When monoclinic Cs24LaPr7O24 (Cm) is calculated with r2SCAN0 (remark: 4f moments left out), the magnetic moment is 0.00 μB per formula unit.

When rhombohedral AcBr3 (R-3c) is calculated with DFT (r2SCAN), the total magnetic moment is 0.00 μB per formula unit.

We ran r2SCAN+rVV10 on AgCu2AsO4 (Cc) and found that its net magnetic moment is 0.00 μB/formula unit.

When MnCo5Ga4 (P4/mmm) is calculated with DFT (r2SCAN), the net magnetic moment is 4.8 μB/formula unit.

When monoclinic Fe3Ir2Pt4Ni3 (P2/m) is calculated with DFT-PBEsol (remark: another spin order may be lower), the net magnetic moment is 13.75 μB/formula unit.

When MoTeO6 (R-3) is calculated with DFT (r2SCAN), the total magnetic moment is 0.00 μB per formula unit.

We ran DFT (r2SCAN) on Cr5Al2C3 (R-3m) (remark: other calculations of this phase find no net moment) and found that its total moment μ_tot is 9.07 μB per formula unit.

We ran hybrid DFT (HSE06) on LiCrPO4 (Pnma) and found that its net magnetic moment is 0.00 μB/formula unit.

When SrIr2O4 (P21/m) is calculated with DFT (r2SCAN), the total magnetic moment per formula unit is 0.00 μB.

We ran r2SCAN+rVV10 on ThRhSb (F-43m) and found that its net moment is 0.00 μB/formula unit.

We ran HSE06+D3 on trigonal Sr2Cd3I10 (P-3m1) and found that its magnetic moment is 0.00 μB/formula unit.

We ran DFT (LDA) on trigonal SnVSe2Te2 (P3m1) (remark: another spin order may be lower) and found that its total magnetic moment is 0.73 μB/formula unit.

When TiAl3-type VPt3 is calculated with r2SCAN+rVV10 (remark: in its own antiferromagnetic order), the magnetic moment per formula unit is 0.00 μB.

When PbTb2Te4 (Pnma) is calculated with r2SCAN+rVV10 (remark: 4f moments left out), the magnetic moment is 0.00 μB/formula unit.

We ran DFT-PBEsol on orthorhombic RuPd3Co2Si3 (Amm2) (remark: another spin order may be lower) and found that its magnetic moment is 1.19 μB per formula unit.

We ran r2SCAN0 on tetragonal Sr7CrSn8F48 (I4/mmm) (remark: the magnetic order is undecided) and found that its magnetic moment per formula unit is 4.00 μB.

We ran r2SCAN+rVV10 on CsCuCl2F (Fmmm) and found that its net magnetic moment is 0.00 μB per formula unit.

When CsClO3 (R3m) is calculated with hybrid DFT (HSE06), the magnetic moment is 0.00 μB/formula unit.

We ran GAM on trigonal Ta3Mn8Mg (P3m1) (remark: another spin order may be lower) and found that its total spin moment per formula unit is 7.09 μB.

When hexagonal DyCuSi (P6_3/mmc) is calculated with DFT (r2SCAN) (remark: 4f moments left out), the magnetic moment per formula unit is 0.00 μB.

When hexagonal MgMn5Se6 (P-62m) is calculated with DFT (r2SCAN) (remark: another spin order may be lower), the magnetic moment is 25.00 μB per formula unit.

We ran r2SCAN+U on orthorhombic FeSe4O10 (Pnc2) and found that its total spin moment per formula unit is 0.00 μB.

We ran DFT (r2SCAN) on rhombohedral LuInS2 (R-3m) and found that its net magnetic moment is 0.00 μB per formula unit.

We ran DFT-PBEsol on tetragonal FeCo3PtNi3 (P-4m2) (remark: another spin order may be lower) and found that its total spin moment per formula unit is 9.89 μB.

We ran r2SCAN+rVV10 on bixbyite Y2O3 and found that its magnetic moment is 0.00 μB per formula unit.

We ran hybrid DFT (HSE06) on hexagonal CoPtNi6 (P-6m2) (remark: doubtful: the cell isn't fully relaxed) and found that its magnetic moment is 8.28 μB per formula unit.

We ran r2SCAN+rVV10 on Tl2PdAs4Se6S2 (P-1) and found that its magnetic moment is 0.00 μB per formula unit.

When rhombohedral Co2NiPt2 (R3m) is calculated with DFT (LDA) (remark: another spin order may be lower), the total spin moment is 5.00 μB/formula unit.

When monoclinic Fe2Ni (C2/m) is calculated with DFT (r2SCAN), the magnetic moment per formula unit is 6.57 μB.

We ran DFT (r2SCAN) on trigonal Y2O2(O2) (P-3m1) and found that its magnetic moment is 0.00 μB/formula unit.

We ran DFT (r2SCAN) on tetragonal Sr2ScVO6 (I4/m) and found that its magnetic moment is 0.00 μB/formula unit.

We ran DFT (r2SCAN) on trigonal K3AmSb2O6 (P-3m1) and found that its total magnetic moment per formula unit is 6.0 μB.